According to r²SCAN+rVV10, the francium yttrium silver iodide Fr<sub>2</sub>YAgI<sub>6</sub> [Fm-3m] has an Ag–I nearest-neighbor distance of 2.99 Å, an Y–I nearest-neighbor distance of 3.00 Å and a Fr–I nearest-neighbor distance of 4.24 Å. According to r2SCAN, CaZn2(OH)6·2H2O [P21/c] has a Zn 3d electron count per atom (filled states) of 9.9, a centre of gravity of the occupied Zn 3d states with respect to the top of the valence band of -3.59 eV, an O 2p electron count per atom (filled states) of 5.2, a centre of gravity of the occupied O 2p states with respect to the top of the valence band of -2.69 eV, a H 1s electron count per atom (filled states) of 0.3 and a centre of gravity of the occupied H 1s states with respect to the top of the valence band of -5.84 eV. At the r2SCAN level, Fe2ErSi2 [I4/mmm, tetragonal] shows an average spin moment per Fe atom including induced moments of 2.49 μ_B. According to r2SCAN, Li<sub>6</sub>PS<sub>5</sub>At [Cc] has an E<sub>hull</sub> of 0.0 meV per atom, a ρ of 2.76 g/cm³ and a SOC-corrected formation energy of -1.181 eV per atom. When Na4Si2Te5 (monoclinic) is measured, the density is 3.885 g/cm³ (X-ray density). At the r²SCAN+rVV10 level, Na<sub>4</sub>Si<sub>2</sub>Te<sub>5</sub> [P-1] shows an E<sub>hull</sub> of 0.0 meV per atom, an E<sub>coh</sub> of 3.16 eV per atom, a ρ of 3.97 g/cm³ and a SOC-corrected formation energy of -0.724 eV per atom. According to r2SCAN, the erbium yttrium palladium telluride Er<sub>2</sub>Y<sub>5</sub>Pd<sub>2</sub>Te<sub>2</sub> [Imm2] has a root-mean-square displacement of erbium atoms along a at 298 K of 0.113 Å, a root mean square displacement (RMSD) of Er along the crystallographic b axis at 298 K of 0.091 Å, a u<sub>rms</sub> of Er along c at 298 K of 0.102 Å, a root-mean-square displacement of yttrium atoms along a at 298 K of 0.096 Å, a root mean square displacement (RMSD) of Y along the crystallographic b axis at 298 K of 0.096 Å and a u<sub>rms</sub> of Y along c at 298 K of 0.097 Å. At the r2SCAN level, ordered Cd<sub>0.2</sub>Zn<sub>0.8</sub>Se<sub>0.8</sub>S<sub>0.2</sub> [Imm2] shows a C11 of 106 GPa, a C12 of 31.7 GPa, a C13 of 52.9 GPa, a C22 of 108 GPa, a C23 of 53.7 GPa and a C33 of 87.1 GPa. At the r²SCAN+rVV10 level, the francium sodium gallium chloride Fr<sub>2</sub>NaGaCl<sub>6</sub> [Fm-3m] shows an E<sub>hull</sub> of 10 meV per atom, a ρ of 4.52 g/cm³ and a SOC-corrected formation energy of -1.967 eV per atom. At the a photovoltaic cell's simulation (drift-diffusion, with HSE06's gap and AMSET on r²SCAN's bands) level, Cu3PS4 [Pmn21] (light: 520, lifetime: 1, gap: HSE06, bands: semilocal) shows a monochromatic cell efficiency η at 520 nm of 42.1 %, an open-circuit voltage under 520 nm laser illumination of 1.63 V, a short-circuit current per unit incident power under 520 nm laser illumination of 355 mA/W and a PV cell fill factor under monochromatic laser light at 520 nm of 73 %. At the r2SCAN level, L12 TiAl<sub>3</sub> [Pm-3m] (spin-orbit: if heavy) shows a logarithmic average phonon frequency ω<sub>log</sub> in r2SCAN, including any spin-orbit correction of 28.7 meV and an electron–phonon coupling constant times mean square phonon energy (r2SCAN, including any spin–orbit correction) of 323 meV². At the r2SCAN level, the hafnium manganese germanide HfMnGe [I4/mmm] shows a Drude plasma frequency of 3.28 eV, an rms Fermi velocity ⟨v_F²⟩^(1/2) of 3.34 ×10⁵ m/s, a λ × ρ<sub>0</sub> of 16.0 ×10⁻¹⁶ Ω m², a plasma frequency along the direction where it is lowest of 2.42 eV, a max. plasma freq. of 3.64 eV and a ρ × λ (best axis) of 13.0 ×10⁻¹⁶ Ω m². According to PBEsol, NaYLuF7 [Amm2] has a wavenumber of the lowest-lying optical phonon at the Brillouin zone centre (negative if imaginary) of -94.61 cm-1, an orientationally averaged electronic relative permittivity ε<sub>r</sub>,∞ of 2.123 and an isotropically averaged refractive index n(λ → ∞) of 1.457. At the HSE06 level, V<sub>4</sub>SiTe<sub>4</sub> [Pbam] shows a calculated E<sub>gap</sub> of 0.21 eV. According to r2SCAN, the calcium nickel germanide CaNiGe [I4<sub>1</sub>md] has a 400–700 nm absorption cross section per volume of a sphere in water in the small-particle limit of 23 μm²/μm³ and a 700–1350 nm absorption cross section per volume of a sphere in water in the small-particle limit of 7.3 μm²/μm³. According to PET-OMat-S+D3(BJ) (machine-learned potential), the magnesium zinc telluride Mg<sub>5</sub>ZnTe<sub>6</sub> [P31m] has a Voigt–Reuss–Hill shear modulus of 12.05 GPa, a Young's modulus (Voigt–Reuss–Hill average) of 32.82 GPa, a highest Γ-point phonon frequency of the simulation cell of 267.6 cm-1, a formation energy referenced to the P63mc phases of ZnTe and MgTe of 7.448 meV per atom, a Poisson's ratio (Voigt–Reuss–Hill average) of 0.362 and a longitudinal wave speed c<sub>L</sub> in a polycrystal of 3.688 km/s. At the r²SCAN+U+rVV10 shifted to the HSE06 gap level, C2H6CoO6 [P21/c] shows a long-wavelength refractive index of 1.58, an optical dielectric constant of 2.49, a n at 589 nm of 1.59, a zero-frequency electronic birefringence Δn(0) of 0.071, a refractive-index anisotropy at 589 nm of 0.076 and an Abbe number of 51. At the r2SCAN level, ErCuW2O8 [P2/c] shows a m<sub>h</sub>* (11° from c) of 1.6 m₀, a hole effective mass at 11° from the normal to the bc plane of 4.1 m₀ and a m<sub>h</sub>* along b of 9.2 m₀. At the PET-OMat-S (machine-learned potential) level, intermetallic MnFeZn<sub>2</sub> [Fm-3m] shows a heat of formation of 0.07 eV per atom. According to r2SCAN, the uranium cobalt germanide U<sub>3</sub>Co<sub>4</sub>Ge<sub>7</sub> [I4/mmm] has a mean Bader atomic volume of uranium of 19.9 Å3, a mean Bader atomic volume of cobalt of 13.2 Å3 and a mean Bader atomic volume of germanium of 17.4 Å3. At the r²SCAN+rVV10 level, B3 BeSe (temperature: 300) shows a c-axis lattice thermal conductivity at 300 K from the Boltzmann transport equation with r2SCAN of 105.32 W m⁻¹ K⁻¹. At the r2SCAN level, Y2RhPt3In2 [P3m1] shows a mean Bader atomic volume of yttrium of 14.6 Å3, a mean Bader atomic volume of rhodium of 21.1 Å3, a mean Bader atomic volume of platinum of 24.3 Å3 and a mean Bader atomic volume of indium of 18.3 Å3. At the r²SCAN+U+rVV10 level, the rubidium titanium bromide Rb<sub>3</sub>Ti<sub>2</sub>Br<sub>9</sub> [Cmc2<sub>1</sub>] shows a spin splitting between the valence band edges of 1.04 eV and a CBM offset between the two spin channels of 0.51 eV. According to PET-OMAD-S (machine-learned potential), BaSrPd2Al4 [Amm2] has a wavenumber of the lowest-lying optical phonon at the Brillouin zone centre (negative if imaginary) of 62.52 cm-1. According to PBEsol+DMFT, RuMn [P4/mmm] has a maximum PM-phase persistent d-shell moment of 1.401 μ_B, a largest unscreened (instantaneous) d-shell local moment of 2.473 μ_B and a quasiparticle mass enhancement of 2.550. According to r²SCAN+rVV10 with HSE06 band edges, 1L WSe<sub>2</sub> on a Cu(100) electrode (remark: this method failed a lab check: a barrier's change between two contacts, against spectra) has a barrier height Φ<sub>Bn</sub> of 0.717 eV and a barrier height Φ<sub>Bp</sub> of 1.033 eV. According to PBEsol+D3(BJ), the barium magnesium sulfide BaMg<sub>2</sub>S<sub>3</sub> [P-3m1] has a heat of formation of -1.74 eV per atom. At the Boltzmann equation in PET-MAD, on a structure that the potential relaxed and DFT didn't level, the magnesium hafnium selenide MgHfSe<sub>2</sub> [P6<sub>3</sub>/mmc] (temperature: 300) shows an off-diagonal share of the lattice thermal conductivity at 300 K in an MLIP-based BTE calculation of 1.51 %, a fractional four-phonon scattering rate Γ<sub>4</sub>/Γ<sub>tot</sub> of heat-carrying phonons at 300 K from the Boltzmann transport equation (BTE) using an ML interatomic potential of 5.3 %, a Λ at κ<sub>cum</sub>/κ<sub>L</sub> = 0.5 (MLP-based phonon BTE, 300 K) of 58.7 nm, a phonon thermal conductivity along a at 300 K from the BTE with MLIP force constants of 11.78 W m⁻¹ K⁻¹, a lattice thermal conductivity along the b axis at 300 K from the Boltzmann transport equation with a machine-learning potential of 11.78 W m⁻¹ K⁻¹ and a c-axis phonon thermal conductivity κ<sub>ph</sub> at T = 300 K (Boltzmann transport equation, MLFF) of 12.46 W m⁻¹ K⁻¹. According to HSE06+D3, ordered ZrS<sub>0.2</sub>Se<sub>1.8</sub> [P3m1] (under 4.5 GPa pressure) has a dilatation ΔV/V of -11.48 %. According to r2SCAN, intermetallic VMnRuAl [F-43m] has a ρ of 7.50 g/cm³, a decomposition energy (negative if stable) of 86 meV per atom, an E<sub>coh</sub> of 4.90 eV per atom and a density of states at the Fermi energy of 0.54 per eV per atom. According to r2SCAN, CsZnPO<sub>4</sub> [Pnma] has a m<sub>h</sub>* along b of 1.9 m₀, a m<sub>h</sub>* along c of 14 m₀ and an a-axis hole effective mass of 21 m₀. At the PBEsol level, La<sub>2</sub>Co<sub>2</sub>B<sub>3</sub>C [P1] shows a formation energy referenced to the Cc phases of LaCoC<sub>2</sub> and LaCoB<sub>2</sub> of 2.821 meV per atom. At the r²SCAN with HSE06 band edges level, Hf on Ga's site in wurtzite GaN [P63mc] (remark: further charges may be stable) shows a (0/1+) level relative to the valence band maximum of 3.17 eV and a (0/1+) level's depth below the conduction band minimum of 0.03 eV.